[PBEsol] monoclinic ordered Cd0.625Zn0.375Se (Cm), neutral zinc self-interstitial (Zn_i), 32-site supercell, all Δμ = 0 relative to the elemental phases: formation enthalpy = 1.68 eV
[r²SCAN] tetragonal Sr4GeS5 (I4), neutral vacancy on the sulfur sublattice (VS) (6-fold site), 40-site supercell, all Δμ = 0 relative to the elemental phases: formation enthalpy = 4.40 eV
[MACE-MPA-0 (machine-learned potential)] CeScSb (I4/mmm), neutral Sc vacancy, 30-atom cell, from the pure elements: formation enthalpy = 0.97 eV
[r²SCAN] ScGa3Al2N6 (P-4m2), neutral Ga vacancy (site 1 of 2), 48-atom cell, from the pure elements (remark: doubtful: the cell, or its vacuum, may be too small for this result): formation enthalpy = 6.79 eV
[r²SCAN] trigonal Li2HfF6 (lithium hexafluorohafnate) (P-31m), neutral nitrogen interstitial defect (N_i), 27-site supercell, all Δμ = 0 relative to the elemental phases: formation enthalpy = 6.24 eV
[r2SCAN+U] tetragonal CrNbF6 (I4/mmm), neutral vacancy on the fluorine sublattice (VF), Wyckoff position 4e at (0, 0, 0.28), F-rich limit: formation enthalpy = 5.63 eV
[r²SCAN] Ca3SbBr3 (Pm-3m), neutral Br-on-Sb antisite, 28-atom cell, from the pure elements: formation enthalpy = 1.31 eV
[r2SCAN+D3(BJ)] SrMgInAl2 (Imm2), neutral Mg-on-Al antisite (8-fold site), 25-atom cell, from the pure elements: formation enthalpy = 0.17 eV
[PET-OMat-S (machine-learned potential)] CaBi2S4, neutral vacancy on the sulfur sublattice (VS) (6-fold site) in a sheet, 28-site supercell, all Δμ = 0 relative to the elemental phases: formation enthalpy = 2.77 eV
[SevenNet-l3i5 (machine-learned potential)] UPb2TeO8 (P21/c), neutral O vacancy (site 4 of 4), 24-atom cell, from the pure elements: formation enthalpy = 1.39 eV
[r²SCAN] orthorhombic Sc3Ni2Si3 (Cmcm), neutral vacancy on the scandium sublattice (VSc), Wyckoff position 4c at (0, 0.14, 0.25), Sc-rich limit: formation enthalpy = 3.42 eV
[PET-OMat-S (machine-learned potential)] NiSb2 (Pa-3), neutral B interstitial, 24-atom cell, Ni-rich: formation enthalpy = 1.57 eV